Calculations on CsBC3ClF9 (P213) with DFT-r2SCAN yield a quadrupole coupling size (Cl) of 42.4 MHz and a highest NQR line (Cl) of 21.2 MHz.
With DFT-r2SCAN, we obtain for Y$_3$Ir$_2$Ga$_9$ (No. 71) a volume of 18 Å³/atom.
Calculations on Rb$_2$ErPuTe$_4$ (No. 10) with DFT-HSE06 (remark: 4f levels left out) yield a theoretical least direct gap of 1.97 eV.
Calculations on Gd$_2$FeCo$_2$ (No. 71) with DFT-r2SCAN yield a reflectance (450 nm) of 51 %, a reflectance (550 nm) of 51 %, a reflectance (633 nm) of 53 % and a reflectance (650 nm) of 54 %.
Calculations on CeU4O10 (I4/mmm) with DFT-HSE06 yield a theoretical gap of one spin of 5.41 eV.
With DFT-r2SCAN, we obtain for RuAsP (Pmn21) an electron density of states mass of 1.4 m_e, an effective density of conduction states at 300 K of 4.1e+19 per cm³, a distance to the next conduction band of 0.28 eV, a hole mass of 0.88 m_e, a hole density of states mass of 1.5 m_e and an effective density of valence states at 300 K of 4.7e+19 per cm³.
Calculations on VAtO$_5$ (No. 9) with r²SCAN+rVV10 shifted to the HSE06 gap yield a refractive index at 589 nm (perpendicular to the bc plane) of 2.45, a refractive index at 589 nm (along b) of 2.78 and a refractive index at 589 nm (along c) of 2.85.
With DFT-r2SCAN, we obtain for Cu$_2$MgO$_4$ (No. 57) a formation energy of -1.3 eV/atom.
With DFT-r2SCAN, we obtain for PtBaH6 (No. 166) an energy above hull of 0.0 meV/atom, a cohesive energy of 3.27 eV/atom, a density of 5.89 g/cm³ and a formation energy with spin-orbit coupling of -0.554 eV/atom.
With DFT-r2SCAN, we obtain for half-Heusler ZrNiGe (F-43m) an elastic constant (C11) of 269 GPa, an elastic constant (C12) of 90.1 GPa and an elastic constant (C44) of 87.4 GPa.
With DFT-HSE06, we obtain for BiMgTeO6 (P-31c) a theoretical band gap of 0.0 eV.
With r²SCAN+rVV10, we obtain for HfGeTe$_4$ (No. 36) a bulk modulus of 29 GPa.